[r²SCAN] Y2Os2O7 (space group #227): D_calc = 8.42 g/cm^3, E_compound − E_competing phases = 33 meV atom⁻¹, crystal binding energy relative to isolated atoms = 6.40 eV atom⁻¹